Calculated properties

| crystal | symmetry | theory | electron-phonon coupling constant λ |
|---|---|---|---|
| YZrN2 (yttrium zirconium nitride) | R-3m | linear response in r2SCAN | 0.46 |